DFT results

Task: estimate the r2SCAN and r2SCAN+rVV10 result for CH3LiO3 (space group Pna21).
Answer: max. EO coefficient rij 1.84 pm/V, maximum n³r 5.95 pm/V and largest electro-optic n³r normalised to the permittivity along the field 1.61 pm/V

Q: What does r2SCAN and r2SCAN+rVV10 give for chalcopyrite MgGeSb2?
A: The max. EO coefficient rij is 8.83 pm/V, the maximum n³r is 413 pm/V and the largest electro-optic n³r normalised to the permittivity along the field is 28.7 pm/V.

Q: What does r2SCAN give for Hf3SiO8 (space group P-43m)?
A: The max. EO coefficient rij is 2.05 pm/V, the maximum n³r is 18.9 pm/V, the largest electro-optic n³r normalised to the permittivity along the field is 1.03 pm/V and the n is 2.10.

Q: What does r2SCAN and r2SCAN+rVV10 give for α-ZnCl2?
A: The max. EO coefficient rij is 3.15 pm/V, the maximum n³r is 16.1 pm/V and the largest electro-optic n³r normalised to the permittivity along the field is 2.94 pm/V.